First-principles data

Crystal	Space group	Case	Theory	Result
Co2MoTa3B4	Pmm2	partner: sapphire(0001)	r²SCAN	work of adhesion to sapphire(0001) by r2SCAN 3.00 J/m²; wetting ratio with sapphire(0001) by r2SCAN 0.36
Rh2Ir3	I4/mmm	-	r²SCAN	work of adhesion to sapphire(0001) by r2SCAN 1.38 J/m²; energy of the interface with sapphire(0001) by r2SCAN 2.94 J/m²; wetting ratio with sapphire(0001) by r2SCAN 0.28